Task: estimate the r²SCAN+rVV10, for one domain at 0 K result for MgMnS2 [Pmn2_1].
Answer: unsigned longitudinal piezoelectric modulus d in the c direction 6.4 pC/N